## CuAg2Au9 [P4/mmm]
DFT-r2SCAN results
interband ε2 (3 eV): 7.7
interband ε2 (5 eV): 4.4

## SrPtSnSi2 [I4mm]
DFT-r2SCAN results
interband ε2 (3 eV): 17
interband ε2 (5 eV): 7.3

## Ca2Ni7P4 [Pmn21]
DFT-r2SCAN results
interband ε2 (0.5 eV): 76
interband ε2 (0.75 eV): 47
interband ε2 (1 eV): 33
interband ε2 (1.25 eV): 26
interband ε2 (1.5 eV): 22
interband ε2 (2 eV): 15

## Zr2NbC3 [Pnma]
DFT-r2SCAN results
interband ε2 (3 eV): 13
interband ε2 (5 eV): 11